- FrCoVF6 [C2/m]: r2SCAN+U mean net atomic charge of Fr from Bader analysis 0.96 e, mean net atomic charge of Co from Bader analysis 1.57 e, mean net atomic charge of V from Bader analysis 2.13 e, mean net atomic charge of F from Bader analysis -0.78 e